Simulation summary

1. C<sub>9</sub>H<sub>5</sub>N (P-1): r²SCAN+rVV10 EFG tensor eigenvalue V<sub>zz</sub> for N -9.48 ×10²¹ V/m², (V<sub>xx</sub> − V<sub>yy</sub>)/V<sub>zz</sub> at the N site 0.31, magnitude of the N quadrupole coupling constant 4.68 MHz, highest zero-field quadrupole resonance frequency of the N nuclei 3.88 MHz
2. TiP2S6 (Fdd2): r2SCAN meta-GGA ν of the strongest IR band 287 cm^-1, intensity of the strongest IR band 966 km/mol, total infrared absorption intensity 5004 km/mol, highest infrared-active longitudinal optical mode frequency 618 cm^-1
3. Ru<sub>2</sub>Br<sub>3</sub>Cl<sub>3</sub> (Pm): r2SCAN meta-GGA average spin moment per Ru atom including induced moments 0.31 Bohr magnetons
4. cubic HoTe(100)/orthorhombic Zn<sub>2</sub>SnO<sub>4</sub>(001) [spinel (100)] interface: r²SCAN+rVV10 (remark: this method failed a lab check: work of separation) W<sub>sep</sub> 2.62 J/m^2
5. Sr<sub>2</sub>InSbP (P2<sub>1</sub>/m): r²SCAN+rVV10 mean atomic volume 33 Å3/atom
6. intermetallic AgAu<sub>2</sub>Sn<sub>8</sub> (C2/m): r2SCAN meta-GGA mean atomic volume 25 Å3/atom
7. CaAg2Ga3 (P6/mmm): r2SCAN meta-GGA Ca-3d N(E<sub>F</sub>) per eV per Ca atom 0.28, Ag-4d N(E<sub>F</sub>) per eV per Ag atom 0.054, Ga-4s N(E<sub>F</sub>) per eV per Ga atom 0.068, Ga-4p N(E<sub>F</sub>) per eV per Ga atom 0.29
8. intermetallic Ca<sub>3</sub>In<sub>3</sub>Al (C2/m): r2SCAN meta-GGA shortest In–Al distance 2.76 Å, smallest indium–indium separation d<sub>min</sub> 2.93 Å, shortest Ca–In distance 3.27 Å
9. Ni<sub>3</sub>Mo<sub>2</sub>O<sub>8</sub>(SeO<sub>3</sub>) (P-1): r²SCAN+U and HSE06 highest infrared-active longitudinal optical mode frequency 1011 cm^-1
10. Zr5CN4 (P-6m2): DFT (PBEsol) E<sub>f</sub> -1.3 eV/atom
11. barium lanthanum nickel telluride (BaLaNiTe<sub>3</sub>) (Cmcm): r²SCAN+rVV10 distance to the convex hull 105 meV per atom, E<sub>coh</sub> per atom 4.57 eV/atom, crystal density 6.07 g/cm^3, SOC-corrected formation energy -1.418 eV/atom
12. yttrium aluminum oxide (Y<sub>3</sub>AlO<sub>6</sub>) (Cmc2<sub>1</sub>), chlorine incorporated on the oxygen sublattice, 4a site at (0, 0.45, 0.71): r²SCAN with HSE06 band edges luminescence band width at 300 K for capture of a hole by the defect with charge 0 0.76 eV